Computed values

| compound | symmetry | theory | remark | result |
|---|---|---|---|---|
| orthorhombic SnHfSrRaO6 | Pmmm | HSE06 hybrid DFT | - | total magnetization 0.00 μB per formula unit |
| rhombohedral Fe2OTe | R-3m | DFT (PBEsol) | not the ground state | total spin moment 6.13 μB/formula unit |
| tetragonal PbPdHf | P4/nmm | r2SCAN+rVV10 | - | total magnetic moment 0.00 μB per formula unit |
| orthorhombic IrGeP | Pmn21 | r2SCAN meta-GGA | - | magnetic moment 0.00 μB/formula unit |
| Sr5Ge3 | P4/ncc | r2SCAN meta-GGA | - | total magnetic moment 0.00 μB/formula unit |
| tetragonal Be2ZnHgTe4 | I-4 | r2SCAN meta-GGA | - | M_tot per f.u. 0.00 Bohr magnetons |
| monoclinic AlLuLa2O6 | C2/m | r2SCAN meta-GGA | - | total magnetic moment 0.00 μB per formula unit |
| cubic Nb3TiC3 | Pm-3m | DFT (PBEsol) | - | total spin moment per formula unit 0.00 μB |
| Fe2Co2PdNi | P4/mmm | AM05 | another spin order may be lower | total magnetic moment per formula unit 10.04 μB |
| monoclinic CuAg4Co3 | P2/m | r2SCAN meta-GGA | another spin order may be lower | magnetic moment 5.70 μB per formula unit |
| rhombohedral Fe2BiLaO6 | R32 | PBEsol+SOC | another spin order may be lower | magnetic moment 7.47 μB per formula unit |
| monoclinic CoFeSb4 | P2/m | HSEsol | - | magnetic moment per formula unit 1.46 μB |
| rhombohedral Ni3CuNaO8 | R-3m | r2SCAN+U | - | magnetic moment 0.00 μB/formula unit |
| triclinic InAlOs2O8 | P-1 | PBEsol+SOC | another spin order may be lower | net magnetic moment 0.71 μB/formula unit |
| K2RuO2F | P-3m1 | DFT (PBEsol) | another spin order may be lower | M_tot per f.u. 0.62 Bohr magnetons |
| orthorhombic FeTa | Cmmm | PBE+rVV10L | - | M_tot per f.u. 0.00 Bohr magnetons |
| trigonal MoNa2F6 | P-31m | DFT (PBEsol) | - | net magnetic moment 2.00 μB per formula unit |
| Mg2In3CrS8 | R-3m | r2SCAN meta-GGA | - | magnetic moment 0.00 μB/formula unit |
| tetragonal Ga5ZrSc4 | P4/mmm | r2SCAN meta-GGA | - | total spin moment 0.00 μB/formula unit |
| tetragonal AlCuGeTe4 | I-4 | HSE06 hybrid DFT | - | net moment 0.00 μB/formula unit |
| monoclinic NpSi2 | C2/c | MS-B86bl | - | magnetic moment 0.00 μB per formula unit |
| hexagonal SnAuU | P63/mmc | PBEsol+SOC | other calculations of this phase find no net moment | magnetic moment 2.47 μB/formula unit |
| Ta19Ir18Cu3 | P4/nmm | r2SCAN meta-GGA | - | M_tot per f.u. 0.00 Bohr magnetons |
| Ba2Si5N8 | Pmn21 | HSE06 hybrid DFT | - | magnetic moment 0.00 μB per formula unit |